Crystal & Symmetry & Case & Method & Remark & Result \\
\hline
Ba4O3 & P-43m & C on O's site & r2SCAN+rVV10 with HSE06 band edges & - & E_CBM - E(-1/0) 0.41 eV \\
WScN₃ & P2₁/m & C_N center, on the 2e position, fractional coordinates 0.63, 0.25, 0.11 & r2SCAN with HSE06 band edges & further charges may be stable & E_CBM - E(+2/+3) 2.25 eV; E(0/+2) - E_VBM 0.70 eV; E_CBM - E(0/+2) 1.89 eV; acceptor ionization energy (-1/0) 0.99 eV; E_CBM - E(-1/0) 1.59 eV \\